Simulation summary

1. Cs3NaMo2O8 (P-3m1): r²SCAN (remark: without LO-TO splitting) highest optical phonon frequency at Γ 910 cm^-1
2. chromous sulfide (P6₃/mmc): BLYP (remark: not the ground state; doubtful; without LO-TO splitting) highest optical phonon frequency at Γ 258 cm^-1